Computed values

According to r2SCAN+U, FeTa3(PO4)6 (space group R3) has an oxygen 2p occupation number per atom of 5.0 and an occupied O 2p band center relative to the valence band maximum of -2.98 eV.

At the DFT (r2SCAN) level, orthorhombic SrSn (space group Pnma, orthorhombic) shows a tin 5s occupation number per atom of 1.6, an occupied Sn 5s band center relative to the Fermi level of -7.48 eV, a tin 5p occupation number per atom of 3.6 and an occupied Sn 5p band center relative to the Fermi level of -2.17 eV.

At the DFT (r2SCAN) level, triclinic Li2SnP2O7 (space group P-1, triclinic) shows a tin 5s occupation number per atom of 1.8, an occupied Sn 5s band center relative to the valence band maximum of -3.16 eV, a tin 5p occupation number per atom of 1.0, an occupied Sn 5p band center relative to the valence band maximum of -3.73 eV, a phosphorus 3p occupation number per atom of 1.1 and an occupied P 3p band center relative to the valence band maximum of -5.94 eV.

According to r2SCAN+U, Ca2CuIrO6 (space group P-1) has a copper 3d occupation number per atom of 9.2, an occupied Cu 3d band center relative to the valence band maximum of -3.87 eV, an iridium 5d occupation number per atom of 6.0, an occupied Ir 5d band center relative to the valence band maximum of -5.27 eV, an oxygen 2p occupation number per atom of 5.1 and an occupied O 2p band center relative to the valence band maximum of -3.13 eV.

According to DFT (r2SCAN), hexagonal Ag2V3PoS6 (space group P-62m, hexagonal) has a sulfur 3p occupation number per atom of 4.5 and an occupied S 3p band center relative to the valence band maximum of -4.00 eV.

At the DFT (r2SCAN) level, LaCeCu2Ge2 (space group P-3m1) shows a lanthanum 5d occupation number per atom of 2.0, an occupied La 5d band center relative to the Fermi level of -2.56 eV, a lanthanum 4f occupation number per atom of 0.2, an occupied La 4f band center relative to the Fermi level of -1.73 eV, a cerium 5d occupation number per atom of 2.1 and an occupied Ce 5d band center relative to the Fermi level of -2.60 eV.

According to DFT (r2SCAN), tetragonal Ti2TaPtN (space group P4/mmm, tetragonal) has a nitrogen 2p occupation number per atom of 4.1 and an occupied N 2p band center relative to the Fermi level of -6.02 eV.

According to DFT (r2SCAN), tetragonal BaRhPdSb2 (space group P4/nmm, tetragonal) has an antimony 5s occupation number per atom of 1.7, an occupied Sb 5s band center relative to the Fermi level of -9.67 eV, an antimony 5p occupation number per atom of 3.6 and an occupied Sb 5p band center relative to the Fermi level of -3.15 eV.

According to DFT (r2SCAN), Ca2RhSnGe (space group C2/m) has a rhodium 4d occupation number per atom of 8.6, an occupied Rh 4d band center relative to the Fermi level of -2.25 eV, a tin 5s occupation number per atom of 1.5, an occupied Sn 5s band center relative to the Fermi level of -7.54 eV, a tin 5p occupation number per atom of 3.0 and an occupied Sn 5p band center relative to the Fermi level of -2.72 eV.

According to DFT (r2SCAN), tetragonal CmSi2 (space group I41/amd, tetragonal) has a per-atom curium 6d orbital population (occupied states) of 2.5, a mean energy of the occupied curium 6d states measured from EF of -3.35 eV, a per-atom curium 5f orbital population (occupied states) of 7.2, a mean energy of the occupied curium 5f states measured from EF of -3.55 eV, a silicon 3p occupation number per atom of 2.7 and an occupied Si 3p band center relative to the Fermi level of -4.29 eV.

According to DFT (r2SCAN), orthorhombic La2Zn3Si (space group Fmmm, orthorhombic) has a lanthanum 5d occupation number per atom of 2.6, an occupied La 5d band center relative to the Fermi level of -1.93 eV, a lanthanum 4f occupation number per atom of 0.2, an occupied La 4f band center relative to the Fermi level of -1.46 eV, a zinc 3d occupation number per atom of 9.9 and an occupied Zn 3d band center relative to the Fermi level of -7.38 eV.

According to r2SCAN+rVV10, triclinic BaAuI6 (space group P-1, triclinic) has a barium 5p occupation number per atom of 6.0, an occupied Ba 5p band center relative to the Fermi level of -13.42 eV, a gold 5d occupation number per atom of 9.3, an occupied Au 5d band center relative to the Fermi level of -4.94 eV, an iodine 5p occupation number per atom of 5.3 and an occupied I 5p band center relative to the Fermi level of -2.37 eV.

At the DFT (r2SCAN) level, orthorhombic ordered LaGa0.25Al0.75 (space group Pmm2, orthorhombic) shows a gallium 4p occupation number per atom of 2.3, an occupied Ga 4p band center relative to the Fermi level of -1.48 eV, an aluminum 3p occupation number per atom of 2.2 and an occupied Al 3p band center relative to the Fermi level of -1.40 eV.

According to r2SCAN+rVV10, trigonal KSrLaBr6 (space group P-31c, trigonal) has a potassium 3p occupation number per atom of 6.0, an occupied K 3p band center relative to the valence band maximum of -11.58 eV, a lanthanum 5d occupation number per atom of 1.6, a lanthanum 4f occupation number per atom of 0.2, an occupied La 4f band center relative to the valence band maximum of -0.59 eV and a bromine 4p occupation number per atom of 5.6.

At the DFT (r2SCAN) level, tetragonal CuSiP2 (space group I-42d, tetragonal) shows a copper 3d occupation number per atom of 9.6, an occupied Cu 3d band center relative to the Fermi level of -3.19 eV, a silicon 3p occupation number per atom of 2.5, a phosphorus 3p occupation number per atom of 3.8 and an occupied P 3p band center relative to the Fermi level of -3.54 eV.

According to DFT (r2SCAN), tetragonal ScZrAg2 (space group P4mm, tetragonal) has a scandium 3d occupation number per atom of 1.9, an occupied Sc 3d band center relative to the Fermi level of -1.15 eV, a zirconium 4d occupation number per atom of 3.2, an occupied Zr 4d band center relative to the Fermi level of -1.25 eV, a silver 4d occupation number per atom of 9.8 and an occupied Ag 4d band center relative to the Fermi level of -5.27 eV.